Calculated properties

With DFT-r2SCAN, we obtain for PrBi2O4Cl [P4/mmm] a static dielectric constant κ of 32.
With DFT-r2SCAN, we obtain for CsRbAgSb [Ama2] (-1.5% biaxial strain in the (001) plane) a static dielectric constant κ of 10.
Calculations on CdCaBaS3 [No. 63] with DFT-r2SCAN yield a static dielectric constant κ of 13.
With r²SCAN+rVV10 and HSE06, we obtain for GdCsSiS4 [No. 19] a static dielectric constant κ of 9.